DFT results

| crystal | lab value | method | mean linear thermal expansion at 300 K in the full quasi-harmonic approximation by r2SCAN+U [10⁻⁶/K] | share of the positive part of the expansion at 300 K that modes with a negative Grüneisen parameter cancel, by r2SCAN+U [%] |
|---|---|---|---|---|
| bunsenite (nickel(II) oxide) | linear thermal expansion coefficient = 14 10⁻⁶/K | r2SCAN+U | 10.2 | 0.00 |